Calculated properties

Compound & Space group & Case & Method & Remark & Result \\
\hline
tetragonal La$_3$SnN$_2$ & I4/mmm, #139 & 1 GPa & PET-OMAD-S (machine-learned potential) & - & volume 23.9 Å³/atom \\
trigonal Zr$_4$Si$_2$CN & P$\bar{3}$m1, #164 & under biaxial strain of -2.25% in the (0001) plane & MACE-MPA-0 (machine-learned potential) & - & lowest optical phonon at the zone centre (negative if imaginary) 81.68 cm⁻¹ \\
tetragonal Sr$_2$MnO$_3$F & P4/nmm, #129 & - & GGA-PBEsol & not the ground state & energy of formation -2.73 eV/atom \\
rhombohedral Ge$_2$Bi$_2$S$_2$Te$_3$ & R3m, #160 & under biaxial strain of -1.6% in the (0001) plane & r²SCAN+rVV10 & - & volume 27.9 Å³/atom \\
orthorhombic Mo$_2$InGaO$_8$ & Imm2, #44 & 7.5 GPa & LAK & - & density of states within about 0.4 eV of the Fermi level 0.201 states/eV per atom; spin polarisation near the Fermi level 91.91 %; largest spin moment on one atom 1.270 μB \\
tetragonal Mg$_2$CoRh$_5$B$_2$ & P4/mbm, #127 & isolated Cu solute atom & r²SCAN & it replaces Co; with a chemical potential of -0.5 eV for the replaced atom & heat of solution from its element -0.67 eV \\
monoclinic K$_2$Dy(CO$_3$)(PO$_4$) & P2$_1$/m, #11 & - & HSE & 4f levels left out & theoretical least direct gap 6.29 eV; theoretical band gap with spin-orbit coupling 6.23 eV \\
amorphous indium tin silicon oxide (Sn/(In+Sn+Si) = 0.24, Si/(In+Sn+Si) = 0.16) & - & - & r²SCAN+rVV10 & a learned potential made the glass; this method failed its lab check; its conductivities tend to be low & Allen-Feldman thermal conductivity at 300 K 0.682 W/(m K); thermal diffusivity at 300 K 0.287 mm²/s \\
tetragonal Ni$_2$IrSn & P4/mmm, #123 & - & r²SCAN & - & permittivity at 633 nm (ε1) -3.6; permittivity at 633 nm (ε2) 28 \\
monoclinic CaAgZn(001) & C2/m, #12 & - & r²SCAN & - & work function 2.89 eV \\
alpha-NaFeO2-type potassium bismuth disulfide & - & holes in the valence band & HSE06 + spin-orbit coupling & - & Seebeck coefficient at 300 K (doping 1e+18 per cm³) 789 μV/K; Seebeck coefficient at 300 K (doping 1e+19 per cm³) 591 μV/K; Seebeck coefficient at 300 K (doping 1e+20 per cm³) 392 μV/K; Seebeck coefficient at 300 K (doping 1e+21 per cm³) 196 μV/K \\
tetragonal AgCuCdSiSe$_4$ & I$\bar{4}$, #82 & Cr at the Cu position, at the defect's most favorable μ limit & r²SCAN with HSE06 band edges & further charges may be stable & formation energy with Fermi level at valence band top (charge +1) 0.66 eV; formation energy with Fermi level at valence band top (charge 0) 1.61 eV \\
C10H10N4O2 & P-1 & - & r²SCAN+rVV10 & - & nearest neighbours (H–O) 0.97 Å; nearest neighbours (C–H) 1.08 Å; nearest neighbours (C–N) 1.16 Å \\
monoclinic LiSr$_3$AlSb$_2$Se$_2$(10$\bar{1}$) & P2$_1$/c, #14 & - & r²SCAN+rVV10 & - & surface energy 0.66 J/m2 \\
rhombohedral Mo$_6$BiSe$_8$ & R$\bar{3}$, #148 & - & r²SCAN & - & lattice constant a 9.625 Å; lattice constant c 11.87 Å \\
La2CoN3 & Immm & - & r²SCAN & - & field gradient Vzz (La) -6.05 ×10²¹ V/m²; field gradient's asymmetry (La) 0.13; quadrupole coupling size (La) 30.2 MHz; highest NQR line (La) 6.45 MHz; field gradient Vzz (Co) -4.93 ×10²¹ V/m²; field gradient's asymmetry (Co) 0.30 \\
rhombohedral La$_2$Au & R$\bar{3}$m, #166 & - & r²SCAN & - & volume 33.1 Å³/atom \\
molybdenum(110) on top of lithium chloride (001) & - & - & r²SCAN+rVV10 & this method failed a lab check: a work of adhesion's change between two substrates & work of separation 0.520 J/m²; work of adhesion (at most twice the metal's surface energy) 0.521 J/m²; contact angle 148 degrees \\
cubic PtAgBi & F$\bar{4}$3m, #216 & - & r²SCAN & - & wavelength (dip in reflectance) 520 nm; reflectance (dip in reflectance) 39 % \\
TiAl on 3C-SiC(110) & - & - & r²SCAN & - & interface energy 1.88 J/m² \\
BaCa2VF8 & P2/m & - & r²SCAN+U & - & nearest neighbours (V–F) 2.13 Å; nearest neighbours (Ca–F) 2.28 Å; nearest neighbours (Ba–F) 2.54 Å \\
Sr2CuF6 & Cmce & - & HSE & - & electronic permittivity 2.17; refractive index 1.47; birefringence 0.016; reflectance below the gap 0.037; electronic polarisability 9.01 Å³ per formula unit \\
orthorhombic LaOS(111) & Cmce, #64 & - & r²SCAN+rVV10 & - & surface energy 0.99 J/m2 \\
triclinic C$_{28}$H$_{14}$Cl$_2$N$_4$ & P$\bar{1}$, #2 & - & PBEsol+D3 & - & theoretical smallest direct gap 0.165 eV \\